Within r2SCAN, PaIrSi2 (space group Cmcm, no. 63) is found to have a nearest neighbours (Ir–Si) of 2.34 Å and a nearest neighbours (Pa–Si) of 3.07 Å. Sc2MgZrN (space group P4/mmm, no. 123) was studied in r2SCAN, where its nearest neighbours (Sc–N) equals 2.24 Å, its nearest neighbours (Zr–N) equals 2.27 Å and its nearest neighbours (Mg–Zr) equals 3.17 Å. SrPtAl9 (space group P63/mmc, no. 194) was studied in r2SCAN, where its nearest neighbours (Pt–Al) equals 2.57 Å and its nearest neighbours (Sr–Al) equals 3.40 Å. TaMo2B4 (space group Immm, no. 71) was studied in r2SCAN, where its nearest neighbours (B–B) equals 1.81 Å, its nearest neighbours (Mo–B) equals 2.31 Å and its nearest neighbours (Ta–B) equals 2.40 Å. Within r2SCAN+U, Rb3NiO3 (space group Cmcm, no. 63) is found to have a nearest neighbours (Ni–O) of 1.74 Å and a nearest neighbours (Rb–O) of 2.72 Å. Within r2SCAN, Zr4TaC4 (space group I4/m) is found to have a nearest neighbours (Zr–C) of 2.21 Å and a nearest neighbours (Ta–C) of 2.23 Å. Au11Bi3 (space group Immm, no. 71) was studied in r2SCAN, where its nearest neighbours (Au–Au) equals 2.77 Å and its nearest neighbours (Au–Bi) equals 2.99 Å. V2Zn2Ga (space group Cmcm, no. 63) was studied in r2SCAN, where its nearest neighbours (V–V) equals 2.53 Å, its nearest neighbours (Zn–Zn) equals 2.53 Å and its nearest neighbours (V–Ga) equals 2.63 Å. Within r2SCAN, KNaSmNbO5 (space group P4/nmm, no. 129) is found to have a nearest neighbours (Nb–O) of 1.84 Å, a nearest neighbours (Na–O) of 2.27 Å, a nearest neighbours (Sm–O) of 2.45 Å and a nearest neighbours (K–O) of 2.86 Å. SrPd3Tl2 (space group P6/mmm, no. 191) was studied in r2SCAN, where its nearest neighbours (Pd–Tl) equals 2.77 Å and its nearest neighbours (Sr–Tl) equals 3.40 Å. MgRhZn4 (space group F-43m, no. 216) was studied in r2SCAN, where its nearest neighbours (Zn–Zn) equals 2.46 Å, its nearest neighbours (Rh–Zn) equals 2.89 Å and its nearest neighbours (Mg–Zn) equals 2.90 Å. MoRu3P2 (space group Pmc21, no. 26) was studied in r2SCAN, where its nearest neighbours (Ru–P) equals 2.25 Å and its nearest neighbours (Mo–P) equals 2.33 Å. Within r2SCAN+U, Ag3CuPd3O8 (space group C2/m, no. 12) is found to have a nearest neighbours (Cu–O) of 1.94 Å, a nearest neighbours (Pd–O) of 2.01 Å and a nearest neighbours (Ag–O) of 2.07 Å. YHf3Ru4 (space group R-3m, no. 166) was studied in r2SCAN, where its nearest neighbours (Hf–Ru) equals 2.74 Å and its nearest neighbours (Y–Ru) equals 2.86 Å. Y2Al2SnSi (space group Amm2, no. 38) was studied in r2SCAN, where its nearest neighbours (Al–Si) equals 2.68 Å, its nearest neighbours (Al–Sn) equals 2.85 Å, its nearest neighbours (Y–Si) equals 2.98 Å and its nearest neighbours (Y–Sn) equals 3.05 Å. MnPd3As2 (space group P-1, no. 2) was studied in r2SCAN, where its nearest neighbours (Pd–As) equals 2.50 Å and its nearest neighbours (Mn–As) equals 2.52 Å. GdCoH3 (space group Cmcm, no. 63) was studied in r2SCAN, where its nearest neighbours (Co–H) equals 1.60 Å and its nearest neighbours (Gd–H) equals 2.28 Å. La2Cu3Si (space group Fmmm, no. 69) was studied in r2SCAN, where its nearest neighbours (Cu–Si) equals 2.39 Å and its nearest neighbours (La–Cu) equals 3.16 Å. BaLu2O4 (space group Fd-3m, no. 227) was studied in r2SCAN, where its nearest neighbours (Lu–O) equals 2.26 Å and its nearest neighbours (Ba–O) equals 2.48 Å. At2Cl (space group C2, no. 5) was studied in r2SCAN+rVV10, where its nearest neighbours (At–Cl) equals 2.64 Å and its nearest neighbours (At–At) equals 3.01 Å. Within r2SCAN, Pd15PtZn4 (space group P4/mmm, no. 123) is found to have a nearest neighbours (Pd–Pd) of 2.73 Å, a nearest neighbours (Pd–Zn) of 2.73 Å and a nearest neighbours (Pd–Pt) of 2.74 Å. Within r2SCAN, MgHfPt (space group Pnma, no. 62) is found to have a nearest neighbours (Hf–Pt) of 2.63 Å and a nearest neighbours (Mg–Pt) of 2.80 Å. Mg2NiIn (space group P4/mmm, no. 123) was studied in r2SCAN, where its nearest neighbours (Mg–Ni) equals 2.64 Å and its nearest neighbours (In–In) equals 3.08 Å. Within r2SCAN, BaIn2 (space group P63/mmc, no. 194) is found to have a nearest neighbours (In–In) of 3.11 Å and a nearest neighbours (Ba–In) of 3.47 Å.